DFT results

formula; symmetry; theory; result
Sc3O; P-3m1; r²SCAN; "volume of the conventional unit cell 303.0 Å³; number of formula units Z 4"
TiAu2Ga; P63/mmc; r²SCAN; "volume of the conventional unit cell (Z = 2) 139.0 Å³; volume per atom 17.38 Å³"
BaWO4; I-42m; r²SCAN; "volume of the conventional unit cell 225.1 Å³; number of atoms in the cell 12"
Zn2Mo3O8; P63mc; r²SCAN; "volume of the conventional unit cell 285.5 Å³; number of atoms in the cell 26"
boron subarsenide (B6As); -; PET-OMAD-S (machine-learned potential); "volume of the conventional unit cell (hexagonal axes) 386.0 Å³; number of atoms in the cell 42; volume per atom 9.189 Å³"
Ti2VN3; Immm; r²SCAN; "volume of the conventional unit cell 112.1 Å³; number of formula units Z 2; volume per atom 9.340 Å³"
Pb4SnSe2Te3; Imm2; PBEsol; "volume of the conventional unit cell 620.1 Å³; number of atoms in the cell 20"
CsSrOsO4; P4/nmm; r²SCAN; "volume of the conventional unit cell 221.5 Å³; number of atoms in the cell 14; volume per atom 15.82 Å³"
ordered In0.5Ga0.25Al0.25N; I-4; MACE-MPA-0 (machine-learned potential); volume of the conventional unit cell (16 atoms) 212.8 Å³
Sc3Ir; Cmcm; r²SCAN; "volume of the conventional unit cell 341.1 Å³; number of atoms in the cell 16; volume per atom 21.32 Å³"
Cd7S2Se2Te3; R3m; PET-OMat-S (machine-learned potential); volume of the conventional unit cell (hexagonal axes, Z = 3) 1320 Å³
filled skutterudite LaRu4Sb12; -; AM05; "volume of the conventional unit cell (Z = 2) 793.6 Å³; volume per atom 23.34 Å³"
Mg5HgO6; C2/m; MACE-MPA-0 (machine-learned potential); volume of the conventional unit cell (Z = 2) 252.6 Å³
Sr2BeSb2; Pnma; r²SCAN+rVV10; volume of the conventional unit cell (Z = 4) 609.0 Å³
CaRhPd2In4; R-3m; r²SCAN; "volume of the conventional unit cell (hexagonal axes, 24 atoms) 508.6 Å³; volume per atom 21.19 Å³"
ZnMoO4; I41/a; vdW-DF-cx; "volume of the conventional unit cell 264.0 Å³; number of formula units Z 4"